DFT results

In2Nd2BaO7 (P42/mnm) by r2SCAN -> unit cell volume 717.6 Å³, number of atoms in the cell 48
ordered Cs0.6Li0.4Cl (Imm2) by r2SCAN -> unit cell volume (20 atoms) 588.9 Å³
Sn2Ge5Si (Pmm2) by r2SCAN -> unit cell volume (8 atoms) 202.9 Å³
cadmium metagermanate (CdGeO3) (C2/c) by MACE-MPA-0 (machine-learned potential) -> unit cell volume (Z = 8) 546.1 Å³, volume per atom 13.65 Å³
Cu4Pt7Pd (P-3m1) by r2SCAN -> unit cell volume (Z = 1) 169.9 Å³
AgPdSc (Cmcm) by r2SCAN -> unit cell volume (12 atoms) 210.1 Å³, volume per atom 17.50 Å³
ScCaBO4 (P21/m) by r2SCAN -> unit cell volume (Z = 2) 145.2 Å³
LiInS2 (Pna21) by r2SCAN+rVV10 -> unit cell volume (Z = 4) 360.6 Å³
HfBaSb2O8 (C2/m) by PBEsol -> unit cell volume (24 atoms) 403.9 Å³, volume per atom 16.83 Å³
Ruddlesden-Popper ZrBa2O4 (I4/mmm) by HSE06 -> unit cell volume 235.3 Å³, number of atoms in the cell 14
Pt4BiSb7 (R3) by r2SCAN -> unit cell volume (hexagonal axes, Z = 3) 838.0 Å³
RbCsTeF4Br2 (I-4m2) by HSE06 -> unit cell volume 551.9 Å³, number of formula units Z 2
Y2MnFeSi2 (P-4m2) by r2SCAN -> unit cell volume 112.2 Å³, number of atoms in the cell 6
h-Al2Ti by PET-OMAD-S (machine-learned potential) -> unit cell volume (Z = 4) 186.6 Å³
Ga2Au (I4/mcm) by PET-OMAD-S (machine-learned potential) -> unit cell volume 211.1 Å³, number of formula units Z 4
rock-salt tantalum mononitride by LDA -> unit cell volume (Z = 4) 81.85 Å³